Calculated properties

* cubic ReCoBe4 (F-43m, #216): DFT-r2SCAN total magnetic moment per atom 0.37 μB/atom